Simulation summary

[r²SCAN] ZnCu4La2Si3 [P-4m2, tetragonal]: interband contribution to ε2 at 0.5 eV = 72, interband contribution to ε2 at 0.75 eV = 36, interband contribution to ε2 at 1 eV = 25, interband contribution to ε2 at 1.25 eV = 19, interband contribution to ε2 at 1.5 eV = 14, interband contribution to ε2 at 2 eV = 14
[r²SCAN] Ti2BiN [P63/mmc]: interband contribution to ε2 at 0.5 eV = 41, interband contribution to ε2 at 0.75 eV = 41, interband contribution to ε2 at 1 eV = 47, interband contribution to ε2 at 1.25 eV = 37, interband contribution to ε2 at 1.5 eV = 26, interband contribution to ε2 at 2 eV = 17
[r²SCAN] ZnIr2Ta [Pmmm, orthorhombic]: interband contribution to ε2 at 0.5 eV = 18, interband contribution to ε2 at 0.75 eV = 7.5, interband contribution to ε2 at 1 eV = 12, interband contribution to ε2 at 1.25 eV = 15, interband contribution to ε2 at 1.5 eV = 18, interband contribution to ε2 at 2 eV = 21
[r²SCAN] ZnAu11Ba [C2/m, monoclinic]: interband contribution to ε2 at 0.5 eV = 80, interband contribution to ε2 at 0.75 eV = 55, interband contribution to ε2 at 1 eV = 43, interband contribution to ε2 at 1.25 eV = 36, interband contribution to ε2 at 1.5 eV = 23, interband contribution to ε2 at 2 eV = 11
[r²SCAN] ZnPt9Nb2 [P4/mmm, tetragonal]: interband contribution to ε2 at 0.5 eV = 24, interband contribution to ε2 at 0.75 eV = 37, interband contribution to ε2 at 1 eV = 48, interband contribution to ε2 at 1.25 eV = 40, interband contribution to ε2 at 1.5 eV = 37, interband contribution to ε2 at 2 eV = 36
[r²SCAN] AlSrSi [P-6m2, hexagonal]: interband contribution to ε2 at 3 eV = 12, interband contribution to ε2 at 5 eV = 6.4
[r²SCAN] Pd2SrGe [P63/mmc, hexagonal]: interband contribution to ε2 at 3 eV = 4.4, interband contribution to ε2 at 5 eV = 5.6
[r²SCAN] AlZn2Pd [P4/mmm, tetragonal]: interband contribution to ε2 at 3 eV = 9.6, interband contribution to ε2 at 5 eV = 8.3
[r²SCAN] Al3CuPt4 [I4/mmm, tetragonal]: interband contribution to ε2 at 3 eV = 14, interband contribution to ε2 at 5 eV = 5.9
[r²SCAN] Al8MoSc3 [R3m, rhombohedral]: interband contribution to ε2 at 0.5 eV = 63, interband contribution to ε2 at 0.75 eV = 48, interband contribution to ε2 at 1 eV = 40, interband contribution to ε2 at 1.25 eV = 38, interband contribution to ε2 at 1.5 eV = 33, interband contribution to ε2 at 2 eV = 28
[r²SCAN] TaSrO3 [Pnma, orthorhombic]: interband contribution to ε2 at 0.5 eV = 0.90, interband contribution to ε2 at 0.75 eV = 0.28, interband contribution to ε2 at 1 eV = 0.12, interband contribution to ε2 at 1.25 eV = 0.07, interband contribution to ε2 at 1.5 eV = 0.06, interband contribution to ε2 at 2 eV = 0.11
[r²SCAN] Al5CuSc [P4/mmm, tetragonal]: interband contribution to ε2 at 3 eV = 23, interband contribution to ε2 at 5 eV = 7.3
[r²SCAN] Zn [P63/mmc, hexagonal]: interband contribution to ε2 at 3 eV = 11, interband contribution to ε2 at 5 eV = 1.8
[r²SCAN] Al2NiZr [Cmcm, orthorhombic]: interband contribution to ε2 at 0.5 eV = 27, interband contribution to ε2 at 0.75 eV = 26, interband contribution to ε2 at 1 eV = 29, interband contribution to ε2 at 1.25 eV = 32, interband contribution to ε2 at 1.5 eV = 29, interband contribution to ε2 at 2 eV = 21
[r²SCAN] MnCs3H6 [Fm-3m, cubic]: interband contribution to ε2 at 3 eV = 0.39, interband contribution to ε2 at 5 eV = 2.2
[r²SCAN] AlNi7Ge2 [I4/mmm, tetragonal]: interband contribution to ε2 at 3 eV = 9.7, interband contribution to ε2 at 5 eV = 6.5
[r2SCAN+rVV10] InFrTe [Cmcm, orthorhombic]: interband contribution to ε2 at 0.5 eV = 8.3, interband contribution to ε2 at 0.75 eV = 8.7, interband contribution to ε2 at 1 eV = 7.1, interband contribution to ε2 at 1.25 eV = 2.3, interband contribution to ε2 at 1.5 eV = 1.3, interband contribution to ε2 at 2 eV = 1.5
[r²SCAN] Pd4MgCa2As3 [P-4m2, tetragonal]: interband contribution to ε2 at 3 eV = 8.3, interband contribution to ε2 at 5 eV = 5.4
[r²SCAN] Sn9MgCa2 [P4/mmm, tetragonal]: interband contribution to ε2 at 3 eV = 7.7, interband contribution to ε2 at 5 eV = 3.9
[r²SCAN] Sc2NiPt3Ga2 [P3m1]: interband contribution to ε2 at 3 eV = 14, interband contribution to ε2 at 5 eV = 7.7
[r²SCAN] Hg2Ca [P6/mmm, hexagonal]: interband contribution to ε2 at 3 eV = 4.5, interband contribution to ε2 at 5 eV = 5.2
[r²SCAN] Ga2Rh2YLa [P-3m1, trigonal]: interband contribution to ε2 at 0.5 eV = 68, interband contribution to ε2 at 0.75 eV = 45, interband contribution to ε2 at 1 eV = 32, interband contribution to ε2 at 1.25 eV = 23, interband contribution to ε2 at 1.5 eV = 18, interband contribution to ε2 at 2 eV = 16
[r2SCAN+rVV10] ordered LaSe0.5S0.5 [P4/mmm, tetragonal]: interband contribution to ε2 at 3 eV = 1.8, interband contribution to ε2 at 5 eV = 5.5
[r²SCAN] Al4NiSr [Cmcm, orthorhombic]: interband contribution to ε2 at 3 eV = 14, interband contribution to ε2 at 5 eV = 5.4